Computed values

- Cu2CdGeTe4 (110) with a barium fluoride (110) overlayer: r²SCAN+rVV10 with HSE06 band edges ΔEv (BaF2 relative to Cu2CdGeTe4) -4.45 eV, ΔEc (BaF2 relative to Cu2CdGeTe4) 3.86 eV
- TaCoNi4 in #216: r²SCAN bandgap calculated with spin–orbit coupling (SOC) 0.00 eV
- Mo12NiSi3 in #47: r²SCAN stiffness coefficient c11 504 GPa, stiffness coefficient c12 146 GPa, stiffness coefficient c13 148 GPa, stiffness coefficient c22 506 GPa, stiffness coefficient c23 145 GPa, stiffness coefficient c33 502 GPa
- GaN (gallium nitride), complex of Li incorporated on the Ga sublattice and Cd incorporated on the Ga sublattice: HSE (remark: shallow levels aren't counted) lower limit of the stable charge-state range -3 e
- CsMn3AuTe4 in #46: r²SCAN+rVV10 bulk elastic modulus 17 GPa
- C2H7FeO8P in P21/c: r²SCAN+U+rVV10 shifted to the HSE06 gap energy at which direct absorption first reaches 1 per micrometre 5.66 eV, calculated offset of the absorption onset above the band gap 1.59 eV, energy at which direct absorption first reaches 10 per micrometre 6.68 eV, coefficient of direct absorption for 589 nm light 0.00 per μm, theoretical maximum power conversion efficiency of a 0.5 μm thick solar cell from direct absorption 0.0 %
- NbRuIr2 in #123: GGA-PBEsol softest optical mode frequency at q = 0 (negative if unstable) 125.5 cm-1, ρab (phonon-limited, 300 K) 9.581 μΩ cm, phonon-limited electrical resistivity ρc at 300 K 8.603 μΩ cm, e-ph coupling constant 0.344, electron mean free path (EMFP) at 300 K 10.72 nm
- ThCoBN in #129: r²SCAN unscreened intraband plasma energy 4.71 eV, smallest eigenvalue of the unscreened plasma frequency tensor 4.20 eV, lowest plasmon energy 17.76 eV, total solar absorptance of an opaque surface 51 %, visible light transmission (VLT) through a 10 nm film 36 %, width of the energy range where the principal components of Re ε differ in sign 0.00 eV
- Li2UO3 in Cmmm: r²SCAN+U volume per atom 12.8 Å³/atom
- Nb3Se2 in I4/mmm, sheet, 3 layers: LDA (remark: doubtful) cleavage energy 0.21 J m-2
- ZnAu3O4 in #166: r²SCAN+rVV10 shear modulus of elasticity 16 GPa, Young's modulus E 46 GPa
- BaGa4O7 in Pmn21: r²SCAN Ba RMS displacement per axis at 0 K 0.045 Å, Ga RMS displacement per axis at 0 K 0.039 Å, O RMS displacement per axis at 0 K 0.061 Å